Computed values

With r2SCAN+rVV10, we obtain for Ge2Te3 (P-31m) a r2SCAN BTE mean free path Λ50 at 50% thermal conductivity accumulation at 300 K of 31.0 nm and a 4-phonon to total scattering rate ratio for heat-carrying modes (phonon BTE, r2SCAN, 300 K) of 5.8 %.
Calculations on Na3YSi6O15 (C2/m) with r²SCAN yield a r2SCAN BTE mean free path Λ50 at 50% thermal conductivity accumulation at 300 K of 22.6 nm and a 4-phonon to total scattering rate ratio for heat-carrying modes (phonon BTE, r2SCAN, 300 K) of 15.0 %.